Sc₅Co₂PtIn₂ [P4/mbm]
functional: r2SCAN
remark: metallic, and in good metals electrons carry most of the heat
bulk over shear modulus: 2.65
longitudinal sound speed: 4.56 km/s
transverse sound speed: 2.28 km/s
mean sound speed: 2.56 km/s
Debye temperature: 285 K
minimum lattice thermal conductivity: 0.71 W/(m K)

LaInSiSn [Pmmm]
functional: PET-OMAD-S (machine-learned potential)
volume: 23.8 Å³ per atom